DFT results

hexagonal Co₃PaB₂ (P6/mmm) | r²SCAN | unit cell volume (6 atoms): 64.74 Å³ | volume per atom: 10.79 Å³
Sb2Si2O7 (C2/m) | SevenNet-0+D3(BJ) (machine-learned potential) (remark: doubtful: it relaxed to a cell whose proportions differ from the given one's by over 8%) | unit cell volume: 290.0 Å³ | number of atoms in the cell: 22
orthorhombic Hf₄C₃O (Cmmm) | PET-OMAD-S (machine-learned potential) | unit cell volume: 192.9 Å³ | number of formula units Z: 2
rhombohedral FeNi (R3̄m) | LDA | unit cell volume (hexagonal axes, 6 atoms): 62.02 Å³ | volume per atom: 10.34 Å³
rhombohedral NbZr₅N₅H₂ (R3m) | r²SCAN | unit cell volume (hexagonal axes): 433.7 Å³ | number of atoms in the cell: 39 | volume per atom: 11.12 Å³
rhombohedral Hf₂LaRbO₆ (R32) | r²SCAN | unit cell volume (hexagonal axes, Z = 3): 418.2 Å³
1T-platinum disulfide | GFN1-xTB (tight binding) | unit cell volume: 48.35 Å³ | number of formula units Z: 1
Ti2AuAg (I4/mmm) | MACE-MPA-0 (machine-learned potential) | unit cell volume: 136.5 Å³ | number of formula units Z: 2